First-principles data

- TiPdZn (P4/nmm): r2SCAN unit cell volume 89.40 Å³, number of atoms in the cell 6, volume per atom 14.90 Å³
- Nd2Ir2O7 (P21): r2SCAN unit cell volume (Z = 4) 560.6 Å³, volume per atom 12.74 Å³
- Hf$_2$GeO$_3$ (#187): PBEsol unit cell volume 78.49 Å³, number of formula units Z 1
- Pd$_3$Sc$_2$Ca (#123): PBEsol unit cell volume (Z = 1) 112.0 Å³, volume per atom 18.66 Å³